{"formula": "La3ThON3", "sg": "Pm-3m", "xc": "r2SCAN", "calculated density [g/cc]": 8.25, "atomisation energy per atom [eV atom⁻¹]": 6.38, "density of states at the Fermi energy [per eV per atom]": 0.29}
{"formula": "PdCdCs2Br6", "sg": "Fm-3m, #225", "xc": "r²SCAN+rVV10", "calculated density [g/cc]": 5.12, "atomisation energy per atom [eV atom⁻¹]": 2.88, "density of states at the Fermi energy [per eV per atom]": 0.069}
{"formula": "Al4Cu", "sg": "P4/mcc, #124", "xc": "PBE", "total magnetic moment per atom [μ_B/atom]": 0.00}
{"formula": "Ti6Li2O13", "sg": "C2/m, #12", "xc": "G0W0@r²SCAN, before the exciton", "one-shot GW bandgap before subtracting the exciton binding energy [eV]": 4.95}
{"formula": "antifluorite Na2Te", "xc": "r2SCAN", "calculated energy band gap [eV]": 2.66}
{"formula": "Tl5MgCa4", "sg": "P4/mmm, #123", "xc": "r2SCAN", "calculated density [g/cc]": 7.26, "ΔE vs. competing phases [meV per atom]": 17, "atomisation energy per atom [eV atom⁻¹]": 2.48, "density of states at the Fermi energy [per eV per atom]": 0.46}
{"formula": "LiBi3O4Br2", "sg": "Amm2", "xc": "r2SCAN", "formation enthalpy [eV atom⁻¹]": -1.44}
{"formula": "Pd2CaGe2", "sg": "I4/mmm, #139", "xc": "r2SCAN", "mean atomic volume [Å^3/atom]": 18.8}